Calculated properties

## BrCaCl5Rb2Sn in No. 38
PET-OMat-S (machine-learned potential) results
remark: doubtful: the cell and its end members may not have kept one structure
energy of mixing from Rb2Ca2Cl5Br and Rb2Sn2Cl5Br in the Cmmm structure: 9.843 meV/atom